orthorhombic LaMg4Ga2 (No. 65); DFT (r2SCAN); bulk elastic modulus 52 GPa